DFT results

According to r²SCAN, monoclinic Ir3RuFe [C2/m, No. 12] has an electric field gradient (EFG) Vzz at iron nuclei of -1.55 ×10²¹ V/m², an asymmetry parameter η of the Fe EFG tensor of 0.81, an electric field gradient (EFG) Vzz at ruthenium nuclei of 0.95 ×10²¹ V/m², an abs(CQ) for Ru of 10.6 MHz and a max. NQR freq. (Ru) of 3.17 MHz.

At the r²SCAN level, cubic ordered Hf0.125Ti0.875N [Fm-3m, No. 225] shows an average volume per atom of 9.8 Å^3/atom.

According to OFR2, tetragonal ScAgSe2 [P4_2/m, No. 84] has an average volume per atom of 29.5 Å^3/atom.

At the r2SCAN+U+rVV10 level, monoclinic InMnPb2Br8 [P2/m, No. 10] shows a calculated band gap of 0.00 eV.